DFT results

* TiNb4MoAl2 in P-4m2, tetragonal: r2SCAN cell volume 135.0 Å³, number of formula units Z 1
* LiMnN in R-3m, rhombohedral: r2SCAN cell volume (hexagonal axes) 183.2 Å³, number of atoms in the cell 18
* Pd6InGe in Fmmm, orthorhombic: PBEsol cell volume 484.4 Å³, number of atoms in the cell 32
* ε-FeSi in P213: PBEsol cell volume (Z = 4) 85.54 Å³, volume per atom 10.69 Å³
* Ga4Ru3O12 in P2_1/c, monoclinic: r2SCAN cell volume (76 atoms) 763.0 Å³, volume per atom 10.04 Å³
* Ca2ScPd3 in P4/mmm: r2SCAN cell volume 121.6 Å³, number of formula units Z 1, volume per atom 20.27 Å³
* RuSi2 in P4/mmm, tetragonal: r2SCAN cell volume 42.89 Å³, number of atoms in the cell 3
* CuTiO3 in P-1: r²SCAN+U cell volume (Z = 2) 105.1 Å³